formula & symmetry & functional & result \\
\hline
HfNb6Sn6 & P6/mmm & r²SCAN & Nb NQCC (absolute value) 96.8 MHz; highest-frequency Nb NQR line 15.3 MHz \\
InGe2SbTe5 & P3m1 & r2SCAN+rVV10 & Sb NQCC (absolute value) 29.6 MHz; highest-frequency Sb NQR line 8.87 MHz \\
La8Ga2Sb & C2/m & r²SCAN & Sb NQCC (absolute value) 63.9 MHz; highest-frequency Sb NQR line 17.6 MHz \\
Rb3LaCl6 & R-3 & r2SCAN+rVV10 & Cl NQCC (absolute value) 3.23 MHz; highest-frequency Cl NQR line 1.66 MHz \\
GdCoAl4Si2 & P4/mmm & r²SCAN & Co NQCC (absolute value) 22.4 MHz; highest-frequency Co NQR line 4.79 MHz; zz component of the Al electric-field-gradient tensor in its principal axis system -2.99 ×10²¹ V/m²; (V_xx − V_yy)/V_zz at the Al site 0.86; Al NQCC (absolute value) 10.6 MHz; highest-frequency Al NQR line 2.87 MHz \\
BaCuInSe3 & Cmcm & r2SCAN+rVV10 & Cu NQCC (absolute value) 7.89 MHz; highest-frequency Cu NQR line 4.23 MHz; zz component of the In electric-field-gradient tensor in its principal axis system 3.36 ×10²¹ V/m²; (V_xx − V_yy)/V_zz at the In site 0.53; In NQCC (absolute value) 62.6 MHz; highest-frequency In NQR line 10.2 MHz \\
Ni2SbTe & P-6m2 & r²SCAN & Sb NQCC (absolute value) 138 MHz; highest-frequency Sb NQR line 41.4 MHz; zz component of the Te electric-field-gradient tensor in its principal axis system 3.52 ×10²¹ V/m²; (V_xx − V_yy)/V_zz at the Te site 0.00 \\
LiSrLa7Co2O16 & P1 & r2SCAN+U & Sr NQCC (absolute value) 23.8 MHz; highest-frequency Sr NQR line 3.86 MHz \\
Ti4MoC4N & R-3m & r²SCAN & N NQCC (absolute value) 0.174 MHz; highest-frequency N NQR line 0.131 MHz \\
RbCdScCl6 & P-31c & r2SCAN+rVV10 & Cl NQCC (absolute value) 11.7 MHz; highest-frequency Cl NQR line 6.11 MHz \\
TiTaCo & Fmmm & r²SCAN & Ta NQCC (absolute value) 1528 MHz; highest-frequency Ta NQR line 325 MHz; zz component of the Co electric-field-gradient tensor in its principal axis system 2.39 ×10²¹ V/m²; (V_xx − V_yy)/V_zz at the Co site 0.63; Co NQCC (absolute value) 24.3 MHz; highest-frequency Co NQR line 4.99 MHz \\
CoRu2B2 & P4/mbm & r²SCAN & Ru NQCC (absolute value) 41.8 MHz; highest-frequency Ru NQR line 12.3 MHz; zz component of the B electric-field-gradient tensor in its principal axis system -0.23 ×10²¹ V/m²; (V_xx − V_yy)/V_zz at the B site 0.74; B NQCC (absolute value) 0.228 MHz; highest-frequency B NQR line 0.124 MHz \\
CsK3Cu2As2 & Pm & r2SCAN+rVV10 & Cu NQCC (absolute value) 48.9 MHz; highest-frequency Cu NQR line 24.5 MHz \\
LiCuF3 & Cc & r2SCAN+U & Cu NQCC (absolute value) 124 MHz; highest-frequency Cu NQR line 65.3 MHz \\
ZrCu2 & I4/mmm & r²SCAN & Cu NQCC (absolute value) 18.2 MHz; highest-frequency Cu NQR line 9.08 MHz \\
Ba2TiSe2S2 & I4/mmm & r2SCAN+rVV10 & Ti NQCC (absolute value) 3.78 MHz; highest-frequency Ti NQR line 0.809 MHz; zz component of the Se electric-field-gradient tensor in its principal axis system 7.30 ×10²¹ V/m²; (V_xx − V_yy)/V_zz at the Se site 0.00; zz component of the S electric-field-gradient tensor in its principal axis system 3.58 ×10²¹ V/m²; (V_xx − V_yy)/V_zz at the S site 0.03 \\
Na2InPuBr8 & P2/m & r2SCAN+U & In NQCC (absolute value) 149 MHz; highest-frequency In NQR line 24.7 MHz \\
CaMg2Cu9 & P6_3/mmc & r²SCAN & Mg NQCC (absolute value) 0.572 MHz; highest-frequency Mg NQR line 0.172 MHz \\
Cu10Zn2Sb4S13 & I-42m & r²SCAN & Sb NQCC (absolute value) 343 MHz; highest-frequency Sb NQR line 100 MHz \\
Mg2IrCu & P4/mmm & r²SCAN & Cu NQCC (absolute value) 17.6 MHz; highest-frequency Cu NQR line 8.78 MHz \\
Cs2KAm2Si4O14 & Cmmm & r²SCAN & K NQCC (absolute value) 1.57 MHz; highest-frequency K NQR line 0.874 MHz; zz component of the Si electric-field-gradient tensor in its principal axis system 2.37 ×10²¹ V/m²; (V_xx − V_yy)/V_zz at the Si site 0.93 \\
Ru2Zn3 & P4_132 & r²SCAN & Zn NQCC (absolute value) 19.7 MHz; highest-frequency Zn NQR line 5.81 MHz \\
LiBaScCl6 & P-31c & r2SCAN+rVV10 & Ba NQCC (absolute value) 15.6 MHz; highest-frequency Ba NQR line 7.80 MHz; zz component of the Sc electric-field-gradient tensor in its principal axis system -0.22 ×10²¹ V/m²; (V_xx − V_yy)/V_zz at the Sc site 0.00; Sc NQCC (absolute value) 1.16 MHz; highest-frequency Sc NQR line 0.248 MHz \\
AgSnSbTe3 & P2_1/m & r2SCAN+rVV10 & Sb NQCC (absolute value) 22.6 MHz; highest-frequency Sb NQR line 6.74 MHz \\
C16H17AlBrNS & P-1 & r2SCAN+rVV10 & Al NQCC (absolute value) 24.4 MHz; highest-frequency Al NQR line 7.30 MHz; zz component of the S electric-field-gradient tensor in its principal axis system 16.5 ×10²¹ V/m²; (V_xx − V_yy)/V_zz at the S site 0.65; S NQCC (absolute value) 27.7 MHz; highest-frequency S NQR line 14.8 MHz \\
RbNaCN2 & P2/c & r²SCAN & N NQCC (absolute value) 0.693 MHz; highest-frequency N NQR line 0.588 MHz \\
BaMgAgAl & R3m & r²SCAN & Al NQCC (absolute value) 2.72 MHz; highest-frequency Al NQR line 0.817 MHz \\
RbSrAcCl6 & P-31c & r2SCAN+rVV10 & Cl NQCC (absolute value) 4.46 MHz; highest-frequency Cl NQR line 2.32 MHz \\
MgAg12Al6 & R-3 & r²SCAN & Al NQCC (absolute value) 1.28 MHz; highest-frequency Al NQR line 0.347 MHz \\
Ba2CuSbO6 & I4/mmm & r²SCAN & Cu NQCC (absolute value) 94.9 MHz; highest-frequency Cu NQR line 47.5 MHz; zz component of the Sb electric-field-gradient tensor in its principal axis system -21.7 ×10²¹ V/m²; (V_xx − V_yy)/V_zz at the Sb site 0.00; Sb NQCC (absolute value) 285 MHz; highest-frequency Sb NQR line 85.5 MHz \\
Hf2Pd2GaBi & I-42d & r²SCAN & Ga NQCC (absolute value) 5.98 MHz; highest-frequency Ga NQR line 2.99 MHz; zz component of the Bi electric-field-gradient tensor in its principal axis system 4.68 ×10²¹ V/m²; (V_xx − V_yy)/V_zz at the Bi site 0.00; Bi NQCC (absolute value) 47.7 MHz; highest-frequency Bi NQR line 7.95 MHz \\
Rh2GeAs & Pmn2_1 & r²SCAN & As NQCC (absolute value) 65.1 MHz; highest-frequency As NQR line 35.3 MHz \\